Calculated properties

AgMnCr4Se8 (F-43m, cubic), at 300 kelvin / r²SCAN / percentage ratio of third-order to harmonic forces under classical thermal sampling 19 / 4ph percentage of the scattering rate of heat-carrying modes 7 / 100 × κC/(κP + κC) 3
Ta2Nb5V5 (P2/m) / optPBE-vdW / formation energy per atom 0.07 eV atom⁻¹
HfZr2C3 (P-3m1, trigonal) / PBEsol with spin–orbit coupling / plasma energy ħω_p 3.2 eV / root-mean-square Fermi velocity 0.63 ×10⁶ m/s / Fermi-level density of states g(EF) summed over spin 0.12 per eV per atom / Eliashberg coupling constant λ 0.16 / λtr 0.18 / median phonon energy weighted by α_tr²F(ω)/ω 58 meV
LiTi3Se6 (P-3m1) / r²SCAN+rVV10 / mean Bader charge on lithium atoms 0.89 e / mean Bader charge on titanium atoms 1.68 e / mean Bader charge on selenium atoms -0.99 e
amorphous 33.6La2O3–19.1Ta2O5–32.1SiO2–15.3HfO2 (mol%) / r²SCAN+rVV10 (remark: a learned potential made the glass) / Cahill minimum lattice thermal conductivity at 300 K 0.75 W/m·K / high-temperature minimum thermal conductivity (Cahill model) 0.81 W/m·K / longitudinal speed of sound 4.26 km s⁻¹ / transverse sound velocity 2.21 km s⁻¹
In2WO4 (P-3m1), O 1s core level / r²SCAN+U / binding energy relative to the valence band maximum 529.66 eV
Fr2NbSeBr5 (I4mm, tetragonal) / r²SCAN / average volume per atom 37.1 Å³ per atom
ordered Ba0.5Ca0.5F2 (I4_1/amd, tetragonal) / LDA / lowest ω_opt(Γ) (< 0 if imaginary) 118.8 1/cm
Mn2Pt3Ga (C2/m, monoclinic) / r²SCAN / calculated Eg^SOC 0.00 eV
Zr4Pd2N (Fd-3m, cubic) / r²SCAN / plasma energy ħω_p 2.1 eV / root-mean-square Fermi velocity 0.21 ×10⁶ m/s / Allen–Dynes logarithmically averaged phonon energy 11 meV / Allen–Dynes root-mean-square phonon frequency ω2 15 meV / λ⟨ω²⟩ 130 meV² / energy below which phonons contribute 50% of the EPC constant λ 12 meV
Na3MnO4 (I-42m) / PBEsol / net magnetic moment μ 0.25 μ_B/atom
Ag2WSe4 (I-42m, tetragonal) / r²SCAN with spin–orbit coupling / valence-band spin-splitting energy 0.00 meV / spin-splitting coefficient αVB 0.09 eV Å / conduction band spin-splitting energy 0.00 meV